DFT results

WFePd6 (space group P4/mmm), neutral Pd-on-Fe antisite, 32-atom cell by DFT-HSE06 => density of states within about 0.4 eV of the Fermi level 0.271 states/eV per atom, spin polarisation near the Fermi level 10.78 %, net spin moment of the cell 14.23 μB, largest spin moment on one atom 3.863 μB
trigonal Nb3VW2 (space group #156) by TPSS => density of states within about 0.4 eV of the Fermi level 1.032 states/eV per atom
monoclinic TaPt3Se8 (space group #12), at a pressure of 4 GPa by HSE06+D3(BJ) => density of states within about 0.4 eV of the Fermi level 0.244 states/eV per atom
trigonal Ag3Cu2Al3 (space group #156) by rMS-RPBEl => density of states within about 0.4 eV of the Fermi level 0.304 states/eV per atom
monoclinic Y5HfN6 (space group #12) by DFT-HSE06 => density of states within about 0.4 eV of the Fermi level 0.112 states/eV per atom
orthorhombic WPtRhCo (space group #40), superlattice with 1/1 periodicity by HISS => density of states within about 0.4 eV of the Fermi level 0.442 states/eV per atom, spin polarisation near the Fermi level 4.09 %, largest spin moment on one atom 2.187 μB
tetragonal Co4PtNi4 (space group #139) by DFT-PBEsol => density of states within about 0.4 eV of the Fermi level 1.086 states/eV per atom, spin polarisation near the Fermi level -53.86 %, largest spin moment on one atom 1.720 μB
monoclinic ordered Ga2.5Al0.5NAs2 (space group #8), under uniaxial strain of +3% in the [001] direction, other dimensions fixed by MS-B86bl => density of states within about 0.4 eV of the Fermi level 0.035 states/eV per atom
trigonal Mo3VS6Se2 (space group #156) by rev-vdW-DF2+U => density of states within about 0.4 eV of the Fermi level 0.112 states/eV per atom, spin polarisation near the Fermi level 5.23 %, largest spin moment on one atom 1.181 μB
rhombohedral MgB (space group #166), V(B)[0], supercell of 52 atoms by DFT-r2SCAN => density of states within about 0.4 eV of the Fermi level 0.189 states/eV per atom
rhombohedral Sr2Ca2La4In7Sn (space group #166), far configuration by DFT (LDA) => density of states within about 0.4 eV of the Fermi level 0.705 states/eV per atom
tetragonal Sc2Sn3Bi (space group #141), Sc(i)[0], supercell of 24 atoms by DFT-r2SCAN => density of states within about 0.4 eV of the Fermi level 0.475 states/eV per atom